Computed values

With GGA-PBE, we obtain for AgAlI4 in I-4 a mass per unit volume of 3.96 g/cm³, an E_compound − E_competing phases of -32 meV atom⁻¹ and a cohesive energy Ec of 2.44 eV/atom.
Calculations on Pr5Si3O9N3 in P63/m with r²SCAN yield a mass per unit volume of 5.36 g/cm³.
Calculations on tetragonal YBiO2Cl2 in P4mm, no. 99 with r2SCAN+rVV10 yield a mass per unit volume of 6.35 g/cm³ and a cohesive energy Ec of 5.05 eV/atom.
With r2SCAN+U, we obtain for monoclinic Na2LiCoF6 in C2/m, no. 12 a mass per unit volume of 3.38 g/cm³.